Computed values

r2SCAN+rVV10 predicts that Ta4Ni3Te16 (C2/m) has a mean Bader charge (Ni) of -0.02 e, a mean Bader charge (Ta) of 1.38 e and a mean Bader charge (Te) of -0.34 e.
DFT (r2SCAN) gives stannite CZGeSe a quadrupole coupling size (Zn) of 4.56 MHz, a highest NQR line (Zn) of 1.37 MHz, a field gradient Vzz (Ge) of 0.57 ×10²¹ V/m², a field gradient's asymmetry (Ge) of 0.00, a quadrupole coupling size (Ge) of 2.70 MHz and a highest NQR line (Ge) of 0.451 MHz.
DFT (r2SCAN) predicts that LaAu3Zn4 (P4/mmm) has a plasma frequency of 5.60 eV, a rms Fermi velocity of 7.29 ×10⁵ m/s, a resistivity times mean free path of 12.0 ×10⁻¹⁶ Ω m², a lowest plasma frequency of 4.63 eV, a highest plasma frequency of 6.03 eV and a resistivity times mean free path along best axis of 10.1 ×10⁻¹⁶ Ω m².
hybrid DFT (HSE06) gives Ti incorporated on the Nb sublattice (site 1 of 3) in Nb10Ga6C (#162) (1 in 30) a density of states within about 0.4 eV of the Fermi level of 0.457 states/eV per atom.
DFT (r2SCAN) predicts that ScTaC2 (#166) has a shear modulus of 189 GPa and a Young's modulus of 450 GPa.
MACE-MPA-0 (machine-learned potential) predicts that Sc4HfCd5 (#123) (remark: without LO-TO splitting) has a highest zone-center phonon frequency of 173 cm⁻¹.
r2SCAN+rVV10 gives Sr2SiSe4 (#11) a nearest neighbours (Si–Se) of 2.26 Å and a nearest neighbours (Sr–Se) of 3.08 Å.
hybrid DFT (HSE06) predicts that Al incorporated on the Ni sublattice in PdNiZn5 (#123) (1 in 4) has a substitution energy of 0.71 eV.